Calculated properties

Formula  Space group  System  Method  Remark  Result  measured
UCuGa  P6_3/mmc  -  r2SCAN  -  hull distance 0.0 meV/atom; crystal binding energy relative to isolated atoms 4.29 eV/atom; D(E_F) 0.81 per eV per atom; band-structure Sommerfeld coefficient γ_band 5.73 mJ/(mol K²); ρ_calc 11.66 g/cc; SOC-corrected formation energy -0.221 eV/atom  -
PdAl2  P-62m  -  PBEsol+DMFT  -  linear specific heat coefficient γ 2.205 mJ/(mol K²)  -
ScZrRu2  Fm-3m  -  a learned potential, quasi-harmonic to first order, at constant pressure, without any electrons' part, on a structure that the potential relaxed and DFT didn't  -  heat capacity at constant pressure at 300 K by a learned potential 93.6 J/(mol K)  -
NiRh2Al3  P4/mmm  -  r2SCAN  -  hull distance 18 meV/atom; crystal binding energy relative to isolated atoms 5.37 eV/atom; D(E_F) 0.43 per eV per atom; band-structure Sommerfeld coefficient γ_band 6.06 mJ/(mol K²); ρ_calc 7.50 g/cc  -
Sr2Zn4GaSi3  P-4m2  -  r2SCAN  -  hull distance 19 meV/atom; crystal binding energy relative to isolated atoms 2.99 eV/atom; D(E_F) 0.23 per eV per atom; band-structure Sommerfeld coefficient γ_band 5.5 mJ/(mol K²); ρ_calc 5.10 g/cc  -
NiGe2SeTe2  I4/mmm  -  PBEsol+DMFT  not the ground state  linear specific heat coefficient γ 24.426 mJ/(mol K²)  -
Ti8MnSn2  Immm  -  r2SCAN  -  hull distance 48 meV/atom; crystal binding energy relative to isolated atoms 4.52 eV/atom; D(E_F) 0.59 per eV per atom; band-structure Sommerfeld coefficient γ_band 15.4 mJ/(mol K²); ρ_calc 5.84 g/cc; SOC-corrected formation energy -0.224 eV/atom  -
MoAl4  I4/m  -  PBEsol+DMFT  -  linear specific heat coefficient γ 8.030 mJ/(mol K²)  -
SnP2O6F2  P-3  -  r2SCAN+rVV10  -  C_V at 50 K 30 J/(mol K); C_V at 100 K 76 J/(mol K); C_V at 200 K 139 J/(mol K); C_V at 298 K 177 J/(mol K); C_V at 600 K 235 J/(mol K); C_V at 1000 K 258 J/(mol K)  -
vanadium carbide (VC)  Cmcm  -  PBEsol+DMFT  -  linear specific heat coefficient γ 2.862 mJ/(mol K²)  VC (Fm-3m): Sommerfeld coefficient 3.14 mJ/(mol K²) (nearly stoichiometric, composition closest to 1:1)
NiGeAs  Pmn2_1  -  r2SCAN  -  hull distance 37 meV/atom; crystal binding energy relative to isolated atoms 3.99 eV/atom; D(E_F) 0.18 per eV per atom; band-structure Sommerfeld coefficient γ_band 1.26 mJ/(mol K²); ρ_calc 7.30 g/cc  -
ordered Mg0.5Zn0.5Se  R3m  -  r2SCAN+rVV10  -  C_V at 50 K 15.6 J/(mol K); C_V at 100 K 30.6 J/(mol K); C_V at 200 K 42.8 J/(mol K); C_V at 298 K 46.4 J/(mol K); C_V at 600 K 49.0 J/(mol K); C_V at 1000 K 49.6 J/(mol K)  -
CaTi2In4  I4/mmm  -  PBEsol+DMFT  -  linear specific heat coefficient γ 21.385 mJ/(mol K²)  -
ScCu4Sn  F-43m  -  r2SCAN  -  hull distance 98 meV/atom; crystal binding energy relative to isolated atoms 4.02 eV/atom; D(E_F) 0.64 per eV per atom; band-structure Sommerfeld coefficient γ_band 9.06 mJ/(mol K²); ρ_calc 7.95 g/cc; SOC-corrected formation energy -0.205 eV/atom  -
Mg7Ag  Fm-3m  -  r2SCAN  -  hull distance 62 meV/atom; crystal binding energy relative to isolated atoms 1.86 eV/atom; D(E_F) 0.46 per eV per atom; band-structure Sommerfeld coefficient γ_band 8.72 mJ/(mol K²); ρ_calc 2.71 g/cc  -
Ti3Cu4  I4/mmm  -2% biaxial strain in the (001) plane  PBEsol+DMFT  -  linear specific heat coefficient γ 15.575 mJ/(mol K²)  -